We ran r²SCAN on Ir6Ni2Co3 [P-1] and found that its Co-3d N(E_F) per eV per Co atom is 0.94, its Ni-3d N(E_F) per eV per Ni atom is 0.75 and its Ir-5d N(E_F) per eV per Ir atom is 0.80.